Calculated properties

orthorhombic InFeBa2O5 [Cmc2_1, orthorhombic]; r2SCAN; mean-field transition temperature TMF 465 K; Curie–Weiss temperature -451 K; energy span of the magnon dispersion 50 meV; maximum magnon propagation speed 26 km/s
tetragonal Sn3Nb4 [I4/mmm, tetragonal]; PBEsol+DMFT; highest long-lived on-site d-electron moment in the paramagnetic (PM) phase 0.101 μ_B; largest instantaneous d-shell moment m_inst 1.750 μ_B; mass enhancement m*/m 1.112
rhombohedral CdHgSeS(11-20) [R3m, rhombohedral], terminated by CdHgSeS over CdHgSeS; r2SCAN+rVV10; shift of the outer Hg atoms toward the vacuum, relative to the slab midplane -0.44 angstrom; shift of the outer Cd atoms toward the vacuum, relative to the slab midplane -0.65 angstrom; shift of the outer Se atoms toward the vacuum, relative to the slab midplane 0.40 angstrom; shift of the outer S atoms toward the vacuum, relative to the slab midplane -0.02 angstrom
C13H8BrNO3S [P-1]; HSE06; computed bandgap energy 2.59 eV
monoclinic C18H14Te [C2/c, monoclinic]; r2SCAN+rVV10; average net Bader charge per Te atom 0.97 e
monoclinic SnY5Te5 [C2/m, monoclinic]; r2SCAN+rVV10; spectral width of the indefinite-permittivity range 0.00 eV; average interband contribution to Im(ε) in the 800–2500 nm range 3.5
tetragonal CrHf2B2 [P4/mbm, tetragonal]; r2SCAN; ħω_p 2.26 eV; vF,rms 2.54 ×10⁵ m/s; ρλ 26.3 ×10⁻¹⁶ Ω m²; lowest plasma frequency ωp 1.87 eV; plasma frequency along the direction where it is highest 2.43 eV; best-axis ρλ 21.8 ×10⁻¹⁶ Ω m²
orthorhombic C10H18N4O2 [P2_12_12, orthorhombic]; r2SCAN+rVV10; E_above_hull 162 meV/atom; cohesion energy 4.46 eV/atom; crystallographic density Dx 1.44 g/cm^3
orthorhombic Zn7Ag2 [Cmcm, orthorhombic]; r2SCAN; computed bandgap energy 0.00 eV
trigonal AcLi3P2 [P-3m1, trigonal]; r2SCAN; electron effective mass in the ab plane 0.34 mₑ; conduction-band effective mass along c 0.55 mₑ
cubic Ni12Ti3Sb [Im-3m, cubic]; r2SCAN; cell volume per atom 11.7 Å3/atom
amorphous Sb36Ga22Te42; r2SCAN+rVV10 (remark: a learned potential made the glass); dens. 5.664 g/cm^3; Young modulus 27.581 GPa; average coordination number 3.107; average bond length 2.771 angstrom; energy of formation ΔEf -0.101 eV/atom